DFT results

CaAg2Zn2 (I4/mmm); r²SCAN; energy above hull 44 meV/atom; cohesive energy 2.36 eV/atom; states at Fermi level 0.40 per eV per atom; unenhanced Sommerfeld coefficient 4.75 mJ/(mol K²); density 6.41 g/cm³